First-principles data

* Ti6FeNi [I4/mmm]: r2SCAN volume of the unit cell (Z = 2) 242.1 Å³
* Pd3Zn3Al2 [Pmm2]: PET-OMat-S (machine-learned potential) conventional cell volume (8 atoms) 118.3 Å³
* MnNiAl2 [P4/mmm]: LDA volume of the conventional unit cell (4 atoms) 47.00 Å³
* NaCl-type SnAs: PET-OMat-S (machine-learned potential) conventional cell volume 194.8 Å³, number of atoms in the cell 8, volume per atom 24.35 Å³
* kieserite (MgSO4·H2O): r2SCAN+rVV10 cell volume V (36 atoms) 348.8 Å³
* LiIBr2 [P63/mmc]: WC unit cell volume (8 atoms) 245.4 Å³
* RhZr2Se6 [P-31m]: r2SCAN conventional cell volume 226.7 Å³, number of formula units Z 1
* ScZr3Co8 [R3m]: r2SCAN unit cell volume (hexagonal axes) 476.6 Å³, number of atoms in the cell 36
* zinc-blende SnGe: r2SCAN unit cell volume 230.3 Å³, number of formula units Z 4
* NbSBr2 [C2]: MACE-MPA-0+D3(BJ) (machine-learned potential) cell volume V 411.8 Å³, number of formula units Z 4
* CsRbCd2Bi2 [P4mm]: r2SCAN-L volume of the unit cell 228.9 Å³, number of formula units Z 1
* Sc2GeSiO7 [Cm]: PBE unit cell volume 270.4 Å³, number of atoms in the cell 22
* NaAl2NbO6 [P4mm]: PBE unit-cell volume (10 atoms) 127.9 Å³
* BaGaAlTe4 [I222]: MACE-MPA-0 (machine-learned potential) unit cell volume (Z = 2) 515.9 Å³
* Cd3Pt4Li [I4/mmm]: r2SCAN cell volume V 259.9 Å³, number of atoms in the cell 16
* CdSnSb2 [R3m]: PBE unit cell volume (hexagonal axes, 12 atoms) 435.9 Å³
* Mg5Zn3S8 [R3m]: PBEsol conventional cell volume (hexagonal axes) 806.1 Å³, number of formula units Z 3
* Ag3AuGa20S32 [I-42m]: HSE06 unit cell volume 2472 Å³, number of formula units Z 2
* CdGe2O5 [P-1]: r2SCAN unit-cell volume (16 atoms) 179.8 Å³
* Li2SrGeSe4 [I-42m]: SCAN volume of the unit cell 386.8 Å³, number of atoms in the cell 16
* AlGeO3 [C2/m]: r2SCAN unit cell volume (20 atoms) 212.2 Å³
* GaCrBr2F [P4/mmm]: r2SCAN+U volume of the conventional unit cell (5 atoms) 114.6 Å³
* InGaSe2 [I4cm]: LDA volume of the conventional unit cell 389.0 Å³, number of atoms in the cell 16
* Al2InGaO6 [P-6m2]: PBEsol cell volume 108.6 Å³, number of formula units Z 1, volume per atom 10.86 Å³